Compound, Symmetry, Case, Functional, Surface EA [eV]
BaAl₂O(BO₃)₂ (101̄4) surface, R32, "AlO-terminated, with O beneath, from the bulk band edges", HSE06, 0.9